Task: estimate the r2SCAN result for EuNi6S8 in R-3.
Answer: modulus of elasticity in shear 28.1 GPa, modulus of elasticity 73.5 GPa, Poisson ratio (ν) 0.31, D$_{calc}$ 5.09 g cm⁻³, B 62.7 GPa and elastic anisotropy index Aᵁ 0.67

Q: What does r2SCAN give for HfRhPtGa in I$\bar{4}$m2, tetragonal?
A: The modulus of elasticity in shear is 64.9 GPa, the modulus of elasticity is 176 GPa, the Poisson ratio (ν) is 0.36, the D$_{calc}$ is 14.4 g cm⁻³, the B is 206 GPa and the elastic anisotropy index Aᵁ is 2.7.